When NaLiGeSe₃ (space group Cmcm) is calculated with r2SCAN+rVV10, the electron mass (along a) is 0.13 m_e, the electron mass (along c) is 0.46 m_e and the electron mass (along b) is 0.51 m_e.